MgZnO2 in P-3m1
functional: DFT (PBEsol)
cell volume V (12 atoms): 114.6 Å³

Sn2Ge5Si in C2
functional: GFN1-xTB (tight binding)
volume of the conventional unit cell: 409.8 Å³
number of formula units Z: 2